Calculated properties

With r²SCAN, we obtain for Mg4IrZn in I4/mcm a G-modulus of 23.5 GPa, an E-modulus of 63.0 GPa, a Poisson ratio of 0.34, a theoretical density of 5.14 g/cc, a bulk modulus of 65.0 GPa and an AU of 3.1.